Computed values

9R-BaO3Si, interstitial oxygen (O_{i})
functional: DD-RSH-CAM
remark: further charges may be stable
trap level Et − Ev (0/-2): 3.19 eV
trap depth Ec − Et (0/-2): 3.69 eV

In6Sc5Ti(001) slab (Immm, no. 71), t_film = 19.9 Å
functional: PBEsol
magnetic moment per atom: 0.21 μB/atom

MgSb2 (Immm)
functional: r2SCAN+rVV10
formation energy: -0.13 eV/atom

AgAl2CuS4(102) slab (I-42m, no. 121), S-terminated, with AgCuAl2S2 beneath, from the bulk band edges
functional: r2SCAN
surface ionisation energy: 5.62 eV

P2Pd3S8 (P-3m1, no. 164)
functional: r2SCAN+D3
calculated energy gap: 1.70 eV
observed: optical gap = 2.2 eV (trigonal, approximate)

LaNi2Sn2 (P4/nmm, no. 129)
functional: r2SCAN
electric field gradient Vzz at La: 3.47 ×10²¹ V/m²
electric field gradient asymmetry η at the lanthanum nucleus: 0.00
absolute value of the nuclear quadrupole coupling constant of lanthanum: 17.3 MHz
highest La NQR frequency: 3.70 MHz

ordered GaTe0.5S0.5 (R3m, no. 160)
functional: r2SCAN+rVV10
average volume per atom: 26.0 Å³/atom

tetragonal TiAl(110) grown on rhombohedral TlErS2(0001)
functional: r2SCAN+rVV10
remark: this method failed a lab check: work of separation
W_sep: 0.531 J/m2

BaAu2GeSe2S2 (C2)
functional: r2SCAN with spin–orbit coupling
remark: The undoped crystal's own electrons and holes change the coefficient by 10 μV/K or more up to 10¹⁸ per cm³ at 900 K, and the second set's often at heavier doping and lower temperature too. Those values hang on the gap, and on giving electrons and holes the same relaxation time. r2SCAN usually makes a gap too narrow. HSE06 gives these bands a gap of 1.38 eV
Seebeck coefficient S of the undoped material at 600 K: -105 μV/K
Seebeck coefficient S of the undoped material at 900 K: -66 μV/K

CuNiSnY (F-43m, no. 216)
functional: r2SCAN
interband contribution to ε2 at 0.5 eV: 21
interband contribution to ε2 at 0.75 eV: 25
interband contribution to ε2 at 1 eV: 30
interband contribution to ε2 at 1.25 eV: 26
interband contribution to ε2 at 1.5 eV: 32
interband contribution to ε2 at 2 eV: 20

FeGe2MnY (I-4m2, no. 119)
functional: r2SCAN
bulk modulus B0: 97 GPa

Au2Br2ORb6 (C2/m, no. 12)
functional: r2SCAN+rVV10
electric field gradient Vzz at O: -0.79 ×10²¹ V/m²
electric field gradient asymmetry η at the oxygen nucleus: 0.88
absolute value of the nuclear quadrupole coupling constant of oxygen: 0.492 MHz
highest O NQR frequency: 0.133 MHz
electric field gradient Vzz at Br: 1.73 ×10²¹ V/m²
electric field gradient asymmetry η at the bromine nucleus: 0.03

FeN2W (P6_3/mmc, no. 194)
functional: r2SCAN
atomization energy per atom with SOC: 5.83 eV/atom

a-Se0.68S0.25Ge0.07
functional: r2SCAN+rVV10
remark: a learned potential made the glass; its conductivities tend to be high
glass-limit thermal conductivity at 300 K from Cahill's formula: 0.24 W/m-K
Cahill-Pohl minimum thermal conductivity at high temperature: 0.24 W/m-K
longitudinal speed of sound: 2.05 km/s
transverse speed of sound: 1.08 km/s

CaMg4Pd (Pmma)
functional: r2SCAN
ε1 at 633 nm: -13
imaginary part of the dielectric function at 633 nm: 13

Rh5Sn (Cmmm, no. 65)
functional: r2SCAN
ρλ figure of merit along the worst transport axis: 13.4 ×10⁻¹⁶ Ω m²

HfS6Sn2 (C2/m, no. 12)
functional: rev-vdW-DF2
average volume per atom: 22.9 Å³/atom

LiLu2NbO6 (R3, no. 146)
functional: PBEsol
formation energy: -3.09 eV/atom

BaO21V8 (P-1, no. 2), oxygen vacancy defect (Va_{O}), crystallographic site 2i, (x, y, z) = (0.32, 0.69, 0.74)
functional: r2SCAN with HSE06 band edges
remark: further charges may be stable
trap level Et − Ev (+2/+1): 2.22 eV
trap depth Ec − Et (+2/+1): 0.19 eV
trap depth Ec − Et (+1/0): 0.05 eV

Dy2Rh3Sn5 (Cmc21)
functional: r2SCAN
formation energy: -0.76 eV/atom

Ba2RuO3 (Immm)
functional: r2SCAN
number of 5p electrons per barium atom in filled states: 5.9
DOS-weighted average of E − E_VBM over occupied Ba 5p states: -12.80 eV
number of 4d electrons per ruthenium atom in filled states: 6.5
DOS-weighted average of E − E_VBM over occupied Ru 4d states: -2.61 eV
number of 2p electrons per oxygen atom in filled states: 5.1
DOS-weighted average of E − E_VBM over occupied O 2p states: -3.95 eV

NiPt2Y3 (P2_1/m, no. 11)
functional: r2SCAN
modulus of elasticity in shear: 29.5 GPa
elastic modulus: 80.4 GPa
negative ratio of transverse to axial strain: 0.36
ρ: 9.21 g/cm³
incompressibility K: 97.4 GPa
universal anisotropy index A^U: 0.85

CaY5 (P4/mmm, no. 123)
functional: r2SCAN
maximum spin moment within an atomic sphere: 0.53 Bohr magnetons

C17H16ClN3O2 (P-1, no. 2)
functional: r2SCAN+rVV10
hull distance: 251 meV per atom
cohesive energy Ec: 4.98 eV/atom
ρ: 1.48 g/cm³